Calculated properties

Yb2Cr2C3 [C2/m], (001) surface, ending in Yb over C by r²SCAN => out-of-plane displacement of outer ytterbium atoms (positive away from the slab centre) -0.02 Å
NbRh [Pmma], (100) surface, ending in NbRh over NbRh by r²SCAN => out-of-plane displacement of outer niobium atoms (positive away from the slab centre) 0.12 Å, out-of-plane displacement of outer rhodium atoms (positive away from the slab centre) -0.16 Å